Computed values

Gd2O3 (C2/m) was studied in r²SCAN, with HSE06's ε∞, where its highest vibration at Γ, with the longitudinal shift equals 624 cm⁻¹.
Within r²SCAN+U, with HSE06's ε∞, Li4Co3Sn3Nb2O16 (Cm) is found to have a highest vibration at Γ, with the longitudinal shift of 807 cm⁻¹.
Mn2O(BO3) (P21/c) was studied in r²SCAN+U, with HSE06's ε∞, where its highest vibration at Γ, with the longitudinal shift equals 1406 cm⁻¹ and its static birefringence equals 0.218.
NiTeO3 (Pnma) was studied in r²SCAN+U, with HSE06's ε∞, where its highest vibration at Γ, with the longitudinal shift equals 728 cm⁻¹.
CaLaFeSbO6 (P1) was studied in r²SCAN+U, with HSE06's ε∞, where its highest vibration at Γ, with the longitudinal shift equals 703 cm⁻¹.